DFT results

- Mg3MoN4 (Pmn21), at 300 K: r²SCAN phonon thermal conductivity 40 W/m-K, lattice thermal conductivity without isotope scattering 43 W/m-K, lattice thermal conductivity at a grain size of 100 nm 17 W/m-K, lattice contribution to the thermal diffusivity 17 mm²/s, volumetric heat capacity at constant volume 2.29 MJ/(m³ K), Cv-weighted anharmonic phonon linewidth as % of frequency 0.65